Calculated properties

According to r2SCAN+rVV10, Nb2VTe4 (P2_1/m) has a net spin moment of 0.0 μ_B/atom.
According to r2SCAN, YCo2B2 (I4/mmm) has a net spin moment of 0.0 μ_B/atom.
At the r2SCAN level, SrCa2Rh (Cmcm) shows a net spin moment of 0.0 μ_B/atom.
According to r2SCAN+U, MgMn3O7 (R-3) has a net spin moment of 0.8 μ_B/atom.
According to r2SCAN, VFe2Ru (F-43m) has a net spin moment of 1.2 μ_B/atom.
At the r2SCAN+U level, FeV5(PO4)6 (P1) shows a net spin moment of 0.1 μ_B/atom.
According to r2SCAN, SrScGa (P4/nmm) has a net spin moment of 0.0 μ_B/atom.
According to r2SCAN, Ni2Rh2Zn (C2/m) has a net spin moment of 0.5 μ_B/atom.
According to r2SCAN, La2MnAu3Ge4 (P-4m2) has a net spin moment of 0.4 μ_B/atom.
At the r2SCAN level, LaCuO2 (Pnma) shows a net spin moment of 0.0 μ_B/atom.
According to HSE06, carborundum (P6_3) has a net spin moment of 0.0 μ_B/atom.
At the r2SCAN level, Cs2Cr3H10 (C2/m) (remark: the magnetic order is undecided) shows a net spin moment of 0.3 μ_B/atom.
According to SCAN, Cu2NbSbO6 (C2/m) has a net spin moment of 0.0 μ_B/atom.
According to HISS, MnAl2PbO6 (R3) (remark: not the ground state) has a net spin moment of 0.3 μ_B/atom.
At the r2SCAN+U level, Li14Cu2Os7Ta9O48 (R3) shows a net spin moment of 0.0 μ_B/atom.
At the r2SCAN level, Cu6IO8Br (Fm-3m) shows a net spin moment of 0.0 μ_B/atom.
At the r2SCAN+rVV10 level, Cs6In3As5 (Cmce) shows a net spin moment of 0.0 μ_B/atom.
At the r2SCAN+U level, K2NpBr4Cl2 (C2/m) shows a net spin moment of 0.3 μ_B/atom.
At the r2SCAN level, Ti5ZnGa3 (P6_3/mcm) shows a net spin moment of 0.0 μ_B/atom.
According to r2SCAN, Sc6Te2S (C2/m) has a net spin moment of 0.0 μ_B/atom.
At the r2SCANh level, InCrMo2O6 (R3) shows a net spin moment of 0.3 μ_B/atom.
At the PBE+D3 level, LuCoC2 (Amm2) shows a net spin moment of 0.0 μ_B/atom.
At the HISS level, the (001) surface of chromous bromide (P4_2/mnm) (t_film = 9.4 Å) shows a net spin moment of 1.3 μ_B/atom.
According to PBEsol, La2NiO4 (I4/mmm) (+5.4% shear strain between [100] and [001]) (remark: not the ground state) has a net spin moment of 0.1 μ_B/atom.